Sr6Ca2N4Se in R3m
functional: PBEsol
cell volume V (hexagonal axes, 39 atoms): 1012 Å³

Ni2P3O10 in P21/m
functional: PBE+U
volume of the unit cell: 351.6 Å³
number of formula units Z: 2

Ti4CuBi2 in I4/mcm
functional: r2SCAN
cell volume V: 546.0 Å³
number of formula units Z: 4

RbKCu4Cl4I2 in Pm
functional: HSE06
unit cell volume: 338.4 Å³
number of atoms in the cell: 12

HfFePtSi2 in I-4m2
functional: LDA
cell volume: 140.8 Å³
number of formula units Z: 2

Sc3S2N in Immm
functional: MACE-MPA-0 (machine-learned potential)
cell volume V: 186.6 Å³
number of atoms in the cell: 12

HgSiS in Pmn21
functional: HSE06
remark: doubtful: it relaxed to a cell whose proportions differ from the given one's by over 8%
unit cell volume: 144.9 Å³
number of formula units Z: 2

F2Pb in Fm-3m
functional: PBEsol
unit cell volume (Z = 4): 204.7 Å³

Li5PS in P4/mmm
functional: r2SCAN
unit cell volume: 98.02 Å³
number of formula units Z: 1
volume per atom: 14.00 Å³

CdSiO3 in C2/c
functional: r2SCAN
volume of the conventional unit cell (Z = 8): 487.6 Å³
volume per atom: 12.19 Å³

Co3Pd in P-3m1
functional: PET-OMat-S (machine-learned potential)
cell volume V (Z = 4): 194.4 Å³

Tl7V2O2Cl9 in Pmmm
functional: r2SCAN+U+rVV10
volume of the unit cell: 467.6 Å³
number of formula units Z: 1
volume per atom: 23.38 Å³

Ni3Cu2Be4Zn2 in I4/mmm
functional: r2SCAN
volume of the conventional unit cell: 219.6 Å³
number of atoms in the cell: 22

Au4PbGeP4 in Amm2
functional: vdW-DF2
cell volume V (Z = 2): 468.9 Å³

CdMnTe2 in R3m
functional: SevenNet-l3i5 (machine-learned potential)
remark: not the ground state
volume of the unit cell (hexagonal axes, Z = 3): 409.8 Å³
volume per atom: 34.15 Å³

Na3Y(BO3)2 in P212121
functional: r2SCAN
conventional cell volume: 588.0 Å³
number of formula units Z: 4